[HSE06] LaAlO3 (Cmcm), interstitial H atom (H_i): transition level ε(-/+) measured from the VBM = 4.10 eV, transition level ε(-/+) measured down from the CBM = 1.98 eV
[HSE06] tetragonal KHF2, S-on-F substitution (SF) (remark: further charges may be stable): transition level ε(2+/3+) measured from the VBM = 3.16 eV, transition level ε(2+/3+) measured down from the CBM = 6.24 eV, transition level ε(+/2+) measured from the VBM = 3.31 eV, transition level ε(+/2+) measured down from the CBM = 6.09 eV, transition level ε(0/+) measured from the VBM = 4.14 eV, transition level ε(0/+) measured down from the CBM = 5.26 eV